Task: estimate the DFT-r2SCAN result for Y2CuGa3 (No. 156).
Answer: a-axis plasma energy 2.9 eV and Drude plasma energy ħω_p in the c direction 1.4 eV